crystal, symmetry, functional, result
copper mercury indium selenide CuHg2InSe4, "Cm, no. 8", DFT (PBEsol), unit-cell volume 420.7 Å³; number of formula units Z 2
ordered CuIn0.5Al0.5S2, "I-4, no. 82", DFT (PBEsol), conventional cell volume 310.0 Å³; number of atoms in the cell 16
LaZn2, Imma, r2SCAN meta-GGA, cell volume (12 atoms) 265.3 Å³; volume per atom 22.11 Å³
KNbO3, R-3, r²SCAN+D3(BJ), conventional cell volume (hexagonal axes) 449.4 Å³; number of atoms in the cell 30; volume per atom 14.98 Å³
titanium gallium antimonide Ti12Ga3Sb, "Pmmm, no. 47", r2SCAN meta-GGA, volume of the conventional unit cell (16 atoms) 267.0 Å³
Ag, Im-3m, CHGNet 0.3.0 (machine-learned potential), unit cell volume (2 atoms) 36.01 Å³
La2I3Cl3, "P-6, no. 174", HSE06+D3, unit cell volume 243.6 Å³; number of formula units Z 1
BaYB2O6, "R-3, no. 148", BLYP, "conventional cell volume (hexagonal axes, Z = 3) 454.6 Å³"
lithium silver chloride LiAgCl2, "P4/mmm, no. 123", vdW-DF, unit cell volume 88.15 Å³; number of formula units Z 1
MnZrO2Br2, "Pmm2, no. 25", vdW-DF-cx, conventional cell volume 122.5 Å³; number of formula units Z 1
Nb2Pt, I4/mcm, r2SCAN meta-GGA, unit cell volume 212.6 Å³; number of atoms in the cell 12
In3Ga3P4Sb2, "P3m1, no. 156", DFT (PBEsol), unit cell volume 305.6 Å³; number of formula units Z 1